[r2SCAN+U] NbV₃O₈ (Cm): constant-volume heat capacity at 50 K = 22 J/(mol K), constant-volume heat capacity at 100 K = 78 J/(mol K), constant-volume heat capacity at 200 K = 170 J/(mol K), constant-volume heat capacity at 298 K = 221 J/(mol K), constant-volume heat capacity at 600 K = 274 J/(mol K), constant-volume heat capacity at 1000 K = 289 J/(mol K)
[r²SCAN] nickel-iron-silicon-boron glass (36 at.% Ni, 33 at.% Fe, 17 at.% Si and 14 at.% B) (remark: a learned potential made the glass): vibrational entropy at 300 K = 3.10 k_B per atom, zero-point vibrational energy = 47.5 meV atom⁻¹